Calculated properties

Task: estimate the r²SCAN result for CdZn2O3 (Cmc21).
Answer: energy separation to the next conduction band at the CBM 4.41 eV, closest approach in energy of the top valence band to the next lower band around the VBM 0.00 eV, minimum eigenvalue of the hole effective-mass tensor 1.50 m_e, hole effective mass in the heaviest direction 2.68 m_e, splitting between the spin-up and spin-down valence band maxima 0.00 eV and vertical energy spacing from the valence band edge to the next band below 0.01 eV

Task: estimate the r²SCAN+rVV10 result for ordered Mg₀.₅Cd₀.₅Br₂ (#166).
Answer: energy separation to the next conduction band at the CBM 1.78 eV, closest approach in energy of the top valence band to the next lower band around the VBM 0.00 eV, minimum eigenvalue of the hole effective-mass tensor 2.29 m_e, hole effective mass in the heaviest direction 26.79 m_e, splitting between the spin-up and spin-down valence band maxima 0.00 eV and vertical energy spacing from the valence band edge to the next band below 0.00 eV